DFT results

At the HSE06 hybrid DFT level, TiNbVW [F-43m] (biaxial ε_∥ = -0.75%, (001) plane) shows a softest optical mode frequency at q = 0 (negative if unstable) of 141.8 cm⁻¹.
At the GGA-PBEsol level, Rb2MgCdF6 [Fm-3m] shows a softest optical mode frequency at q = 0 (negative if unstable) of 69.59 cm⁻¹, a mean high-frequency relative permittivity of 2.325, an average κ_L at 300 K of 1.872 W m⁻¹ K⁻¹, a mean κ_lat of the monoisotopic crystal at T = 300 K of 1.879 W m⁻¹ K⁻¹, a zero-frequency electronic refractive index (directional average) of 1.525 and a n_e − n_o of 0.000.
According to HSE06 hybrid DFT, ZrRuPdGa [I-4m2] has a softest optical mode frequency at q = 0 (negative if unstable) of 139.7 cm⁻¹.
At the MACE-MPA-0 (machine-learned potential) level, WNi7 [P-6m2] shows a softest optical mode frequency at q = 0 (negative if unstable) of 103.5 cm⁻¹.
At the SevenNet-0 (machine-learned potential) level, C49 TiSi2 [Cmcm] (+1% biaxial strain in the (100) plane) shows a softest optical mode frequency at q = 0 (negative if unstable) of 105.4 cm⁻¹.
According to GGA-PBEsol, PtIn2 [Fm-3m] (+3% shear strain between [110] and [001]) has a softest optical mode frequency at q = 0 (negative if unstable) of 134.8 cm⁻¹.
According to GGA-PBEsol, MgSc2GeO6 [R3] has a softest optical mode frequency at q = 0 (negative if unstable) of 201.5 cm⁻¹, a mean high-frequency relative permittivity of 4.342, a zero-frequency electronic refractive index (directional average) of 2.084 and a n_e − n_o of -0.057.
According to vdW-DF, KMoCl6 [R-3] has a softest optical mode frequency at q = 0 (negative if unstable) of 64.97 cm⁻¹.
At the MACE-MPA-0 (machine-learned potential) level, ZrCr2SiC4 [P3m1] shows a softest optical mode frequency at q = 0 (negative if unstable) of 99.65 cm⁻¹.
According to MACE-MPA-0 (machine-learned potential), Cu3Ir4Si2 [P-3m1] has a softest optical mode frequency at q = 0 (negative if unstable) of 82.89 cm⁻¹.
According to r2SCAN meta-GGA, GaAu2Cu9 [P-3m1] has a softest optical mode frequency at q = 0 (negative if unstable) of 65.57 cm⁻¹.
At the r2SCAN meta-GGA level, LaNi2Ga [R-3m] shows a softest optical mode frequency at q = 0 (negative if unstable) of 78.16 cm⁻¹.